DFT results

Crystal; Space group; Theory; Result
IrRh6In; P4/mmm; DFT-PBEsol; "unit cell volume (Z = 1) 113.9 Å³; volume per atom 14.24 Å³"
PbCuNiF6; C2/c; r2SCAN+U; "unit cell volume 512.3 Å³; number of atoms in the cell 36"
MnSe2O5; C2/c; DFT-PBEsol; "unit cell volume 442.1 Å³; number of formula units Z 4"
LaYAl2O6; I-42m; DFT-PBEsol; "unit cell volume 208.9 Å³; number of atoms in the cell 20"